{"formula": "Zr₃GeO₈", "sg": "I-42m, #121", "xc": "Boltzmann equation in r2SCAN", "r2SCAN BTE coherent share of κ_lat at 300 K [%]": 10.89, "r2SCAN Boltzmann-transport lattice thermal conductivity anisotropy (highest/lowest direction) at 300 K": 1.26, "κ_lat along the lowest-conductivity axis (T = 300 K, BTE, r²SCAN) [W/m·K]": 3.91, "mean relative phonon linewidth at 300 K (BTE, r2SCAN) [%]": 2.33, "average lattice thermal conductivity at 300 K from the Boltzmann transport equation with r2SCAN [W/m·K]": 4.58, "isotropically averaged lattice contribution to the thermal conductivity for a crystallite size of 20 nm at 300 K (DFT, r2SCAN) [W/m·K]": 2.88}
{"formula": "Re₂SeS₃", "sg": "P-1, #2", "xc": "Boltzmann equation in r2SCAN+rVV10", "r2SCAN BTE coherent share of κ_lat at 300 K [%]": 0.00, "average frequency-normalised phonon broadening at 300 K from r2SCAN including dispersion interactions [%]": 0.3, "average lattice thermal conductivity at 300 K from the Boltzmann transport equation with r2SCAN [W/m·K]": 35.67}
{"formula": "CuIn₂AsS₂", "sg": "I-4m2, #119", "xc": "Boltzmann equation in r2SCAN+rVV10", "r2SCAN BTE coherent share of κ_lat at 300 K [%]": 1.30, "mean relative phonon linewidth at 300 K (BTE, r2SCAN) [%]": 2.00}
{"formula": "thortveitite-type In₂Si₂O₇", "xc": "Boltzmann equation in r2SCAN", "r2SCAN BTE coherent share of κ_lat at 300 K [%]": 2.75, "r2SCAN Boltzmann-transport lattice thermal conductivity anisotropy (highest/lowest direction) at 300 K": 1.35, "κ_lat along the lowest-conductivity axis (T = 300 K, BTE, r²SCAN) [W/m·K]": 8.09, "mean relative phonon linewidth at 300 K (BTE, r2SCAN) [%]": 1.64, "average lattice thermal conductivity at 300 K from the Boltzmann transport equation with r2SCAN [W/m·K]": 9.30, "isotropically averaged lattice contribution to the thermal conductivity for a crystallite size of 20 nm at 300 K (DFT, r2SCAN) [W/m·K]": 3.41}
{"formula": "Mg₂ZnBN₃", "sg": "P6₃/mmc, #194", "xc": "Boltzmann equation in r2SCAN", "r2SCAN BTE coherent share of κ_lat at 300 K [%]": 0.61, "r2SCAN Boltzmann-transport lattice thermal conductivity anisotropy (highest/lowest direction) at 300 K": 2.22, "κ_lat along the lowest-conductivity axis (T = 300 K, BTE, r²SCAN) [W/m·K]": 17.55, "mean relative phonon linewidth at 300 K (BTE, r2SCAN) [%]": 0.57, "average lattice thermal conductivity at 300 K from the Boltzmann transport equation with r2SCAN [W/m·K]": 31.78}
{"formula": "stannite Cu2ZnSiTe4", "sg": "I-42m", "xc": "Boltzmann equation in r2SCAN", "r2SCAN BTE coherent share of κ_lat at 300 K [%]": 1.37, "r2SCAN Boltzmann-transport lattice thermal conductivity anisotropy (highest/lowest direction) at 300 K": 1.27, "minimum over directions of the r2SCAN lattice thermal conductivity (LTC) at 300 K [W/m·K]": 7.30, "mean relative phonon linewidth at 300 K (BTE, r2SCAN) [%]": 1.03, "average lattice thermal conductivity at 300 K from the Boltzmann transport equation with r2SCAN [W/m·K]": 8.63}
{"formula": "BeGeN₂", "sg": "Pna2₁, #33", "xc": "Boltzmann equation in r2SCAN", "r2SCAN BTE coherent share of κ_lat at 300 K [%]": 0.22, "r2SCAN Boltzmann-transport lattice thermal conductivity anisotropy (highest/lowest direction) at 300 K": 1.06, "κ_lat along the lowest-conductivity axis (T = 300 K, BTE, r²SCAN) [W/m·K]": 65.23, "mean relative phonon linewidth at 300 K (BTE, r2SCAN) [%]": 0.24, "average lattice thermal conductivity at 300 K from the Boltzmann transport equation with r2SCAN [W/m·K]": 67.24}